Simulation summary

Task: estimate the HLE16 result for the (100) surface of BaSrMgAs2 (space group Cmc21) (4.5 Å film).
Answer: E_vac − E_CBM 1.55 eV

Task: estimate the r2SCAN meta-GGA result for the (010) facet of BaPd2S4 (space group P2_1/m, monoclinic) (terminated by half a plane of PdS2, with BaPdS2 beneath, from the bulk band edges).
Answer: E_vac − E_CBM 4.56 eV

Task: estimate the r2SCAN+U result for the (110) surface of Ni2Mn3O8 (space group C2/m) (ending in O over O and Ni, from the bulk band edges).
Answer: E_vac − E_CBM 5.02 eV

Q: What does HSE06 hybrid DFT give for the (100) facet of normal spinel magnesium indium sulfide (terminated by half a plane of Mg, with In2S4 beneath, from the bulk band edges)?
A: The E_vac − E_CBM is 4.21 eV.